Calculations on cubic CoPt (Pm-3m) with AM05 yield a volume of the unit cell (Z = 1) of 25.98 Å³.

With DFT-PBEsol, we obtain for rhombohedral MgCdSe$_{2}$ (R3m) a volume of the unit cell (hexagonal axes, 12 atoms) of 326.1 Å³ and a volume per atom of 27.17 Å³.

Calculations on trigonal SiSe$_{2}$ (P-3m1) with optB86b-vdW yield a unit-cell volume (3 atoms) of 65.10 Å³.

Calculations on orthorhombic In$_{5}$N$_{4}$As (Imm2) with r2SCAN+rVV10 yield a conventional cell volume of 348.4 Å³ and a number of formula units Z of 2.

Calculations on monoclinic AgCu$_{2}$AsO$_{4}$ (Cc) with r2SCAN+rVV10 yield a volume of the unit cell of 412.8 Å³ and a number of formula units Z of 4.

With PET-OMat-S (machine-learned potential), we obtain for monoclinic Cu$_{3}$PS$_{2}$Se$_{2}$ (C2) a volume of the unit cell of 306.5 Å³ and a number of formula units Z of 2.

With r2SCAN+rVV10, we obtain for Ta2W3Re2Al2 (I4/mmm) a conventional cell volume (18 atoms) of 279.5 Å³.

With r2SCAN+rVV10, we obtain for rhombohedral KY$_{2}$ThSb$_{2}$Te$_{2}$ (R-3m) a unit-cell volume (hexagonal axes) of 786.5 Å³ and a number of atoms in the cell of 24.

Calculations on monoclinic Ba$_{2}$SrTaO$_{6}$ (C2/m) with DFT (r2SCAN) yield a unit cell volume (Z = 2) of 328.2 Å³.

With DFT (r2SCAN), we obtain for tetragonal Th$_{2}$Ge (I4/mcm) a unit cell volume (Z = 4) of 336.1 Å³ and a volume per atom of 28.01 Å³.

Calculations on tetragonal TaPt$_{6}$Ga (P4/mmm) with DFT (r2SCAN) yield a volume of the unit cell (Z = 1) of 123.0 Å³.

With WC, we obtain for cubic Au$_{7}$Sn (Fm-3m) a unit cell volume (Z = 4) of 576.2 Å³.

With B3LYP, we obtain for tetragonal LaCuOS (P4/nmm) a volume of the unit cell (Z = 2) of 143.4 Å³.

Calculations on trigonal HfMo$_{2}$S$_{8}$ (P-3m1) with rev-vdW-DF2 (remark: doubtful: it relaxed to a cell whose proportions differ from the given one's by over 8%) yield a volume of the conventional unit cell (Z = 1) of 272.4 Å³ and a volume per atom of 24.76 Å³.

With DFT (r2SCAN), we obtain for tetragonal CuNi$_{15}$Th$_{16}$N$_{32}$ (I4/m) a conventional cell volume of 1641 Å³ and a number of atoms in the cell of 128.

With DFT (r2SCAN), we obtain for rhombohedral Li$_{3}$Mn$_{3}$RhS$_{8}$ (R-3m) a cell volume V (hexagonal axes) of 759.2 Å³ and a number of atoms in the cell of 45.

Calculations on Sr3GeO (Pnma) with r2SCAN+D3(BJ)-ATM yield a volume of the conventional unit cell (Z = 4) of 509.0 Å³.

Calculations on hexagonal TaGe (P6$_{3}$/mmc) with DFT-PBEsol yield a unit cell volume (4 atoms) of 86.18 Å³.

Calculations on monoclinic Hf$_{2}$NiSi$_{2}$ (C2/m) with r2SCAN+rVV10 yield a volume of the conventional unit cell (Z = 4) of 306.9 Å³.

Calculations on monoclinic ThCuAsSe (P2$_{1}$/c) with DFT (r2SCAN) yield a unit-cell volume (Z = 4) of 351.5 Å³ and a volume per atom of 21.97 Å³.

Calculations on cubic GaCu$_{3}$ (Pm-3m) with MACE-MPA-0 (machine-learned potential) yield a cell volume V of 50.70 Å³, a number of formula units Z of 1 and a volume per atom of 12.67 Å³.

With CHGNet 0.3.0+D3(BJ) (machine-learned potential), we obtain for trigonal Al$_{2}$SeS (P-3m1) a conventional cell volume of 174.0 Å³ and a number of atoms in the cell of 8.

Calculations on orthorhombic La$_{4}$CoSb$_{2}$ (Cmmm) with hybrid DFT (HSE06) yield a cell volume of 414.1 Å³, a number of atoms in the cell of 14 and a volume per atom of 29.58 Å³.

With PBE+U, we obtain for orthorhombic Pr$_{2}$GdNSe$_{3}$ (Pnma) a volume of the conventional unit cell of 720.4 Å³ and a number of formula units Z of 4.